DFT results

According to r2SCAN+rVV10, Ag3CdF6 [P21/c, No. 14] has a maximum local magnetic moment of 0.50 Bohr magnetons, a spontaneous magnetization of 0.00 T and an energetic preference for ferromagnetism over the lowest-lying alternative ordering of -3 meV per magnetic atom.